DFT results

At the r2SCAN level, Ca2LaYS4 (space group P2/m, No. 10) shows a single-crystal elastic constant C11 of 134 GPa, a single-crystal elastic constant C12 of 38.4 GPa, a single-crystal elastic constant C13 of 52.4 GPa, a single-crystal elastic constant C22 of 133 GPa, a single-crystal elastic constant C23 of 52.0 GPa and a single-crystal elastic constant C33 of 118 GPa. At the r2SCAN level, Y2MnPt3Si4 (space group P-4m2, No. 115) shows a single-crystal elastic constant C11 of 220 GPa, a single-crystal elastic constant C12 of 85.8 GPa, a single-crystal elastic constant C13 of 125 GPa, a single-crystal elastic constant C33 of 217 GPa, a single-crystal elastic constant C44 of 73.5 GPa and a single-crystal elastic constant C66 of 63.1 GPa.